Computed values

Within DFT-HSE06, CeAm2O6 (P-3m1) is found to have a calculated E_g of 1.24 eV. Within r2SCAN+rVV10, P63/m silicon nitride (10-10)/R-3m Bi2Te2S(0001) is found to have an ideal work of separation (W_sep) of 0.70 J m-2, a minimum distance across the interface d_min of 2.25 Å and a dipole potential step across the interface of 1.33 eV. Within DFT-r2SCAN, Cd2OSe (I-42d) is found to have a B_0 of 75 GPa. Na2NpGeO6 (P42/m) was studied in DFT-HSE06, where its calculated smallest direct band-gap energy E_g,dir equals 4.01 eV. Within r2SCAN+rVV10, a CuAu(101)/β-gallia-structured alumina(100) stack (remark: this method failed a lab check: a work of adhesion's change between two substrates) is found to have a separation work of 0.60 J m-2, a work of adhesion (limited to the metal's work of cohesion) of 0.60 J m-2 and a Young–Dupré contact angle of 125 degrees. Within DFT-r2SCAN, La2PtAg (P21/m) is found to have a La 5d PDOS at E_F (states/eV/La atom) of 1.13, a La 4f PDOS at E_F (states/eV/La atom) of 0.11, a Pt 5d PDOS at E_F (states/eV/Pt atom) of 0.13 and an Ag 4d PDOS at E_F (states/eV/Ag atom) of 0.037. Electrons as charge carriers in arsenic triselenide (R-3m) was studied in HSE06 with spin–orbit coupling, where its (S²σ/τ)_max at T = 300 K equals 19 ×10¹⁰ W/(m K² s), its (S²σ/τ)_max at T = 600 K equals 57 ×10¹⁰ W/(m K² s) and its (S²σ/τ)_max at T = 900 K equals 98 ×10¹⁰ W/(m K² s). P41212 SiO2(101) on P63mc CdSe(10-10), fit 2 was studied in r2SCAN+rVV10 with HSE06 band edges, where its ΔE_v (SiO2 relative to CdSe) equals -3.14 eV and its ΔE_c (SiO2 relative to CdSe) equals 2.95 eV. Within DFT-r2SCAN, YAgTe2O8 (I-4) (absolute temperature 300 K) is found to have a phonon thermal conductivity (κ_ph) of 2.2 W/(m·K), a κ_L (isotopically pure) of 2.2 W/(m·K), a lattice thermal conductivity including grain-boundary scattering (100 nm grains) of 1.8 W/(m·K), a lattice thermal diffusivity (D_lat) of 0.88 mm²/s, a volumetric specific heat at constant volume of 2.46 MJ/(m³ K) and a heat-capacity-weighted anharmonic linewidth (% of frequency) of 2.9. Within r2SCAN shifted to the HSE06 gap, La2SeF4 (R-3m) is found to have a static index of refraction (electronic only) of 2.00, a clamped-ion dielectric permittivity ε(∞) of 3.98, a real part of the complex refractive index at 589 nm of 2.05, a long-wavelength Δn of 0.010, a 589 nm birefringence of 0.008 and an Abbe no. of 24. Within DFT-r2SCAN, TiNbW2C3 (P2/m) ((2+2) SL) is found to have an average volume per atom of 11.6 A^3/atom. orthorhombic potassium thioantimonate was studied in r2SCAN and r2SCAN+rVV10, where its max. EO coefficient r_ij equals 4.19 pm/V, its largest EO figure of merit n³r equals 30.2 pm/V and its highest n³r normalized by the relative permittivity in the field direction equals 4.26 pm/V. Within DFT-r2SCAN, Na2DyReO6 (P21/c) is found to have an average volume per atom of 12.5 A^3/atom. Within r2SCAN+U+rVV10, CoB2O3F(NO3) (R3) (remark: the magnetic order is undecided) is found to have a site magnetic moment (max.) of 2.61 Bohr magnetons, a magnetization of 0.30 T and a FM stabilisation energy against the most favourable competing order of 0.0 meV per magnetic atom. Within r2SCAN+rVV10, amorphous Ge–Sb–Te (35 at.% Ge, 34 at.% Sb and 31 at.% Te) (remark: a learned potential made the glass) is found to have a mass per unit volume of 5.719 g/cm³, an elastic modulus (E) of 33.576 GPa, a mean coordination number ⟨r⟩ of 3.143, a bond length averaged over all bonds of 2.728 Å and an energy of formation ΔE_f of 0.099 eV/atom. Within r2SCAN+rVV10 shifted to the HSE06 gap, C10H22N2O4Zn (C2/c) is found to have an absorption threshold for vertical transitions at α = 1 μm⁻¹ of 6.77 eV, a calculated offset of the absorption onset above the band gap of 0.05 eV, an absorption threshold for vertical transitions at α = 10 μm⁻¹ of 7.37 eV, a 589 nm absorption coefficient due to k-conserving transitions of 0.00 per μm and an ideal PCE at 0.5 μm absorber thickness (direct transitions only) of 0.0 %.